| Compound | Symmetry | Functional | Remark | Result |
|---|---|---|---|---|
| strontium calcium manganese oxide (SrCaMn2O6) | I-42m | r²SCAN+U | - | conventional cell volume (20 atoms) 213.0 Å³ |
| Sn3N4 | I-43d | PET-OMAD-S (machine-learned potential) | - | volume of the unit cell 411.1 Å³; number of formula units Z 4 |
| copper tungsten oxide (CuWO4) | P-1 | MACE-MPA-0 (machine-learned potential) | - | cell volume V 142.7 Å³; number of formula units Z 2 |
| HfTiMoCu | F-43m | r2SCAN | - | conventional cell volume 258.7 Å³; number of formula units Z 4 |
| CaPa2As4 | I-42d | r2SCAN | - | unit-cell volume (28 atoms) 644.6 Å³ |
| γ′-Co3Ta | - | PBEsol | - | cell volume 46.18 Å³; number of formula units Z 1 |
| MnCoNbSi2 | I-4m2 | MACE-MPA-0 (machine-learned potential) | not the ground state | unit cell volume 129.8 Å³; number of formula units Z 2 |
| AlB2-type Zn2Sc | - | PBEsol | - | unit cell volume (3 atoms) 49.97 Å³ |
| C9H8BrNO | P-1 | rVV10 | - | unit cell volume (Z = 2) 398.8 Å³ |
| Zr4Ir3Pt intermetallic | Pm | r2SCAN | - | unit cell volume (Z = 1) 148.5 Å³ |
| Sc2TiCu intermetallic | P4/mmm | PBEsol | - | unit cell volume 72.55 Å³; number of formula units Z 1 |
| niobium oxide (Nb2O5) | Pmmn | PBEsol | - | unit cell volume (Z = 2) 194.6 Å³; volume per atom 13.90 Å³ |
| Rb2HfB2O6 | R-3m | r2SCAN | - | volume of the conventional unit cell (hexagonal axes, 33 atoms) 454.1 Å³ |
| Li2AuGa intermetallic | F-43m | PET-OMAD-S (machine-learned potential) | - | unit cell volume (Z = 4) 231.1 Å³ |
| sodium chromium iridium sulfide (Na4CrIr3S8) | R-3m | r2SCAN | - | cell volume V (hexagonal axes, Z = 3) 855.4 Å³; volume per atom 17.82 Å³ |
| CaIn2Bi intermetallic | P4/mmm | r²SCAN+rVV10 | - | volume of the unit cell (4 atoms) 109.8 Å³ |